Computed values

Crystal; Space group; Functional; Result
tetragonal Tl2PtBr4; P4/mmm; r2SCAN meta-GGA; "cell volume 243.2 Å³; number of formula units Z 1"
δ-Y2S3; P21/m; DFT (PBE); "cell volume 720.6 Å³; number of atoms in the cell 30"
rhombohedral PbPuCl6; R-3; r2SCAN+U; cell volume (hexagonal axes, 24 atoms) 739.9 Å³
monoclinic NaUVO5; C2/c; r2SCAN+U; cell volume (Z = 4) 475.2 Å³